DFT results

| compound | symmetry | theory | result |
|---|---|---|---|
| C | Ia-3 | DFT-LDA | unit cell volume 86.70 Å³; number of atoms in the cell 16 |
| LaRhSi3 | I4mm | r2SCAN meta-GGA | unit cell volume (Z = 2) 180.1 Å³ |
| BaCa$_{3}$Sn$_{2}$Bi$_{2}$ | Fmmm, orthorhombic | r2SCAN meta-GGA | unit cell volume 1017 Å³; number of formula units Z 4 |
| RbCuHfSe$_{3}$ | Cmcm, orthorhombic | HSE06 hybrid DFT | unit cell volume 613.7 Å³; number of atoms in the cell 24 |
| NaLi$_{3}$C$_{2}$O$_{6}$ | P-3m1, trigonal | HSE06 hybrid DFT | unit cell volume 129.7 Å³; number of formula units Z 1; volume per atom 10.81 Å³ |
| Na$_{2}$LiGe$_{3}$S$_{6}$ | P-1, triclinic | HSE06 hybrid DFT | unit cell volume 579.1 Å³; number of formula units Z 2 |
| Rb3GaH6 | Fm-3m | PET-OMat-S (machine-learned potential) | unit cell volume (40 atoms) 716.0 Å³; volume per atom 17.90 Å³ |
| Nb(BF$_{4}$)F$_{4}$ | Pmmn, orthorhombic | r2SCAN meta-GGA | unit cell volume 271.4 Å³; number of atoms in the cell 20 |
| ScRhCuMg | F-43m | PET-OMAD-S (machine-learned potential) | unit cell volume 248.5 Å³; number of atoms in the cell 16 |
| Na2CdF4 | I-42d | r2SCAN meta-GGA | unit cell volume 334.3 Å³; number of formula units Z 4 |
| NaCl-type ScSe | - | DFT (PBE) | unit cell volume (8 atoms) 164.6 Å³ |
| Cu$_{3}$Sc$_{2}$AlO$_{6}$ | C2/m, monoclinic | r2SCAN meta-GGA | unit cell volume 281.5 Å³; number of formula units Z 2 |
| Ta$_{3}$Nb$_{3}$C$_{2}$S$_{4}$ | P-3m1, trigonal | DFT (PBEsol) | unit cell volume 167.7 Å³; number of formula units Z 1; volume per atom 13.97 Å³ |
| TaMo$_{2}$N$_{3}$ | P-6m2, hexagonal | DFT-LDA | unit cell volume (Z = 1) 59.59 Å³ |
| MgLaZnIn | F-43m, cubic | r2SCAN+D3(BJ)+SOC | unit cell volume (16 atoms) 383.4 Å³; volume per atom 23.96 Å³ |
| Tl$_{2}$Mg$_{3}$PdO$_{8}$ | R-3m, rhombohedral | r2SCAN meta-GGA | unit cell volume (hexagonal axes) 509.5 Å³; number of formula units Z 3 |
| Zr3ScAg4 | I4mm | MACE-MPA-0 (machine-learned potential) | unit cell volume (Z = 2) 321.3 Å³; volume per atom 20.08 Å³ |
| Cd$_{3}$ZnHgSeTe$_{4}$ | Pm, monoclinic | PET-MAD-S 1.6 (machine-learned potential) | unit cell volume 651.1 Å³; number of formula units Z 2 |
| orthorhombic PdSe$_{2}$ | Pbca, orthorhombic | rVV10 | unit cell volume (12 atoms) 254.4 Å³; volume per atom 21.20 Å³ |
| ZrPd$_{5}$Ga | P4/mmm, tetragonal | SG4 | unit cell volume (Z = 1) 110.5 Å³ |
| SrB$_{6}$ | Pm-3m, cubic | WC | unit cell volume 72.91 Å³; number of formula units Z 1 |
| CaAuZn$_{3}$ | I4mm, tetragonal | r2SCAN meta-GGA | unit cell volume (Z = 2) 192.4 Å³; volume per atom 19.24 Å³ |
| atokite (Pd$_{3}$Sn) | - | DFT-LDA | unit cell volume 61.10 Å³; number of atoms in the cell 4; volume per atom 15.28 Å³ |
| NbRu$_{2}$In | Fm-3m, cubic | PET-OMat-S (machine-learned potential) | unit cell volume (16 atoms) 260.8 Å³; volume per atom 16.30 Å³ |